Calculated properties

MS2 gives 2H graphite (carbon) (ε_[11̄00] = -0.75%, uniaxial) a reflectance at 589 nm of 27.39 %, a refractive index at 589 nm of 2.521, an extinction coefficient at 589 nm of 1.221, a refractive index at 193 nm of 0.782 and an extinction coefficient at 193 nm of 0.628. In experiments on unstrained C (graphite, P63/mmc), the refractive index is 2.5 (at 589 nm). r²SCAN gives Ba₂CuO₃ (space group Immm) ((001) biaxial strain, ε = +1.2%) a reflectance at 589 nm of 12.71 %, a refractive index at 589 nm of 2.091, an extinction coefficient at 589 nm of 0.166, a refractive index at 193 nm of 2.091 and an extinction coefficient at 193 nm of 0.613. HSE gives Cs₃CrO₈ (space group I4̄2m) a reflectance at 589 nm of 8.404 %, a refractive index at 589 nm of 1.817, an extinction coefficient at 589 nm of 0.000, a refractive index at 193 nm of 2.354 and an extinction coefficient at 193 nm of 0.661. r²SCAN gives Mg₂NbSb₃ (space group Cmcm) a reflectance at 589 nm of 51.12 %, an extinction coefficient at 589 nm of 2.923, a refractive index at 193 nm of 1.232 and an extinction coefficient at 193 nm of 2.211.